AlAuZr (F-43m) | r2SCAN | E_f: -0.66 eV/atom
Sr4AsSe2Cl (I4/mmm) | r²SCAN+rVV10 | m_e* (DOS): 0.78 m_0 | CB effective density of states at room temperature: 1.7e+19 per cm³ | splitting between the lowest and second-lowest conduction bands: 0.00 eV | hole mass: 0.63 m_0 | DOS effective mass m*_DOS (holes): 1.0 m_0 | effective density of states for holes at room temperature: 2.6e+19 per cm³
TaCoSr2O6 (Fm-3m), Ni-on-Ta substitution | r²SCAN with HSE06 band edges (remark: further charges may be stable) | zero-phonon transition energy for electron capture by the q = -1 defect: 2.10 eV | reorganization energy for electron capture by the q = -1 defect: 0.29 eV | emission maximum assuming radiative electron capture by a center of charge -1: 1.81 eV | emission FWHM at room temperature for electron capture in charge state -1: 0.29 eV
I4/mmm In (110)/Fm-3m CaTe (100) | r²SCAN+rVV10 | shortest film–substrate distance: 3.09 Å | interface dipole Δ: 0.468 eV
Zn3HfAl2 (P4/mmm) | r2SCAN | theoretical electronic band gap: 0.00 eV
Pd5MgY4 (P4/mmm) | r2SCAN | minimum Mg–Pd interatomic distance: 2.85 Å | minimum Y–Pd interatomic distance: 3.00 Å
CsKRuF6 (Cm) | r2SCAN | ΔE_hull: 20 meV atom⁻¹ | energy of cohesion: 4.04 eV/atom | crystal density: 4.15 g/cm3
WAlBeCuN4 (I-4) | r2SCAN | crystal density: 6.79 g/cm3 | decomposition energy (negative if stable): 100 meV atom⁻¹ | energy of cohesion: 5.57 eV/atom